| crystal | symmetry | functional | result |
|---|---|---|---|
| Mn2K3O8 | R-3m, rhombohedral | r²SCAN+U | volume of the conventional unit cell (hexagonal axes, 39 atoms) 600.6 Å³ |
| trirutile VTa2O6 | - | r²SCAN | volume of the conventional unit cell 207.4 Å³; number of formula units Z 2; volume per atom 11.52 Å³ |
| YLuCBr2 | P3m1, trigonal | HSE06+D3 | volume of the conventional unit cell (5 atoms) 110.6 Å³ |
| Sr3Na4P4 | Immm, orthorhombic | r²SCAN | volume of the conventional unit cell 528.7 Å³; number of atoms in the cell 22 |